DFT results

We ran r²SCAN+U+rVV10 on the monoclinic CoC<sub>2</sub>O<sub>4</sub>·2H<sub>2</sub>O(2 0 -1) surface (top layer 2 H, then O, from the bulk band edges) and found that its conduction band minimum below the vacuum level is 2.5 eV.
We ran HSE06 on the (110) surface of ZnInGaSe4 [I-4] (ending in half a plane of InSe2 over Se, from the bulk band edges) and found that its conduction band minimum below the vacuum level is 4.1 eV.
When the Sn<sub>2</sub>TeSe<sub>6</sub>(2 0 -1) surface [No. 12] (top layer 3 Se, then Sn<sub>2</sub>Te, from the bulk band edges) is calculated with HSE06, the conduction band minimum below the vacuum level is 5.2 eV.
We ran HSE06 on the CaMg<sub>2</sub>Sb<sub>2</sub>(10-12) surface [No. 164] (top layer a half layer of Ca, then Mg, from the bulk band edges) and found that its conduction band minimum below the vacuum level is 2.3 eV.
When the (110) surface of Cu3In3SiSe8 [P-4] (ending in 2 Se over CuInSi, from the bulk band edges) is calculated with r²SCAN+rVV10, the conduction band minimum below the vacuum level is 4.6 eV.
We ran r2SCAN on the (10-1) surface of Nb15MoO40F [C2] (ending in O over Nb (out of NbO), O, O (out of NbO), Nb (out of NbO), O, O (out of NbO), O, Nb (out of NbO), O, O (out of NbO), O and Nb, from the bulk band edges) and found that its conduction band minimum below the vacuum level is 4.3 eV.
We ran HSE06 on the K<sub>3</sub>BS<sub>3</sub>(0 0 1) surface [No. 14] (top layer K, then KS, from the bulk band edges) and found that its conduction band minimum below the vacuum level is 0.8 eV.
When the (100) surface of Bi2Cu2O2TeS [P4mm] (ending in BiCuOS over BiCuOTe, from the bulk band edges) is calculated with HSE06, the conduction band minimum below the vacuum level is 3.7 eV.